Calculated properties

compound	space group	functional	density [g cm⁻³]	energy above the lowest-energy combination of other phases [meV atom⁻¹]	E_coh per atom [eV/atom]
SrCuScS3	Cmcm, #63	r2SCAN+rVV10	4.09	-52	5.14